Calculated properties

ordered Sn₀.₂₅Ge₀.₇₅O₂ (Immm, orthorhombic) was studied in DFT-r2SCAN, where its calculated band gap equals 2.10 eV.
PbSi5C6 (Pmm2) was studied in DFT-PBEsol, where its calculated band gap equals 0.66 eV.
K₂ReBrCl₆ (P1, triclinic) was studied in DFT-HSE06, where its calculated band gap equals 0.92 eV.
BaMgSiS₄ (P2₁/m, monoclinic) was studied in DFT-r2SCAN, where its calculated band gap equals 2.98 eV.
Within LDA (VWN), Nb₃B₄ (Immm, orthorhombic) is found to have a calculated band gap of 0.00 eV. In experiments on Nb3B4 (Immm), the band gap is 0 eV (metallic, no gap).
Al2Te3 (R3) was studied in DFT-HSE06, where its calculated band gap equals 1.41 eV. As measured, Al2Te3 (phase not stated) has a band gap of 2.5 eV.
Within DFT-HSE06, ScFe4Ga (F-43m) (spins tetrahedral) is found to have a calculated band gap of 0.00 eV.
A random alloy of SnSTe (Te fraction 0.1) (Pnma, orthorhombic) was studied in DFT-HSE06, where its calculated band gap equals 1.15 eV.